Q: What does DFT-HSE06 give for intermetallic Ta₂PtAl₃ in #166 (remark: without LO-TO splitting)?
A: The top zone-centre optical mode is 548 cm-1.